First-principles data

* Al2PtNi [P4/mmm], +1.6% strain along [001], no Poisson relaxation: PBEsol density of states within about 0.2 eV of the Fermi level 0.433 states/eV per atom, mean Fermi velocity 6.362 10⁵ m/s